cubic Ca1 Cd3 [#221] by MACE-MPA-0 (machine-learned potential) -> volume of the conventional unit cell 101.4 Å³, number of atoms in the cell 4
cubic Cl6 Cr1 Cs2 K1 [#225] by HSE06 -> cell volume (Z = 4) 1245 Å³
δ-Ni5Ga3 by r²SCAN -> volume of the conventional unit cell 183.8 Å³, number of formula units Z 2, volume per atom 11.49 Å³
orthorhombic C1 Hf3 N2 [#63] by PBE -> unit cell volume (Z = 4) 288.3 Å³
rhombohedral Br1 Gd1 H1 [#166] by r2SCAN+rVV10 -> unit cell volume (hexagonal axes, Z = 6) 374.6 Å³
orthorhombic Pd2 Ta1 [#71] by r²SCAN -> volume of the conventional unit cell 93.24 Å³, number of formula units Z 2
monoclinic Be1 H5 Li1 V1 [#15] by r²SCAN -> unit cell volume 257.6 Å³, number of atoms in the cell 32, volume per atom 8.050 Å³
Y2Co5Cu2 [R-3m] by r²SCAN -> conventional cell volume (hexagonal axes) 784.6 Å³, number of atoms in the cell 54
trigonal C1 O1 Si1 Yb1 [#156] by PBEsol -> conventional cell volume 59.55 Å³, number of formula units Z 1
cubic Au1 Ca1 Sb1 Sr1 [#216] by BEEF-vdW -> unit cell volume 475.2 Å³, number of formula units Z 4
trigonal Mn1 O6 Os2 [#149] by r2SCAN+U -> cell volume V (Z = 1) 94.41 Å³
rock salt YbO by MACE-MPA-0 (machine-learned potential) -> unit cell volume (8 atoms) 103.5 Å³
orthorhombic Ga2 N1 P1 [#38] by r2SCAN+D3(BJ) -> volume of the unit cell (24 atoms) 432.2 Å³
orthorhombic Co1 Ni1 Si2 [#25] by PBEsol -> unit cell volume 44.34 Å³, number of formula units Z 1
CaZnC2O6 [R-3] by PBEsol -> cell volume V (hexagonal axes, 30 atoms) 320.5 Å³, volume per atom 10.68 Å³
monoclinic C2 Ge1 Si3 [#5] by PBEsol -> cell volume V 160.9 Å³, number of formula units Z 2, volume per atom 13.40 Å³
rhombohedral As1 Li1 O4 Zn1 [#146] by r2SCAN+rVV10 -> unit-cell volume (hexagonal axes) 1583 Å³, number of atoms in the cell 126
TiRh2Ge [I4/mmm] by r2SCAN+SOC -> cell volume 112.6 Å³, number of formula units Z 2, volume per atom 14.08 Å³
GaAl3Sb4 [R3m] by PBE -> unit cell volume (hexagonal axes, 24 atoms) 724.7 Å³
monoclinic Hf1 O8 Sn1 Zn4 [#10] by MACE-MPA-0 (machine-learned potential) -> unit cell volume 169.5 Å³, number of atoms in the cell 14
monoclinic As5 La6 Sb1 [#12] by PET-OMAD-S (machine-learned potential) -> volume of the unit cell (24 atoms) 715.8 Å³
monoclinic Nb1 Rh1 [#11] by MACE-MPA-0 (machine-learned potential) -> unit cell volume 64.37 Å³, number of atoms in the cell 4
rhombohedral O3 Sc2 [#167] by r²SCAN -> unit cell volume (hexagonal axes, 30 atoms) 350.1 Å³, volume per atom 11.67 Å³
alpha-Gd by BEEF-vdW -> unit cell volume (2 atoms) 67.46 Å³
ZrMoO5 [Pm] by revPBE -> volume of the conventional unit cell (Z = 1) 99.82 Å³
orthorhombic Pd3 Ti2 [#63] by MEAM (force field) -> conventional cell volume 305.9 Å³, number of formula units Z 4, volume per atom 15.30 Å³
hexagonal Ag1 Mg1 N1 [#194] by PET-OMat-S (machine-learned potential) -> cell volume V (Z = 2) 87.75 Å³, volume per atom 14.62 Å³
orthorhombic Cu1 Ga1 Y1 [#62] by r²SCAN -> volume of the unit cell (Z = 4) 225.6 Å³, volume per atom 18.80 Å³
triclinic S30 W7 [#1] by HSE06+D3 -> unit cell volume 802.5 Å³, number of formula units Z 1
tetragonal B1 Ga1 P2 [#115] by r²SCAN -> cell volume (Z = 2) 126.7 Å³
trigonal Mg2 S5 Te1 Zn4 [#143] by PET-OMAD-S (machine-learned potential) -> unit cell volume 259.3 Å³, number of atoms in the cell 12
rhombohedral Cl6 Sr1 Ti1 [#148] by r2SCAN+rVV10 -> unit cell volume (hexagonal axes, Z = 3) 625.2 Å³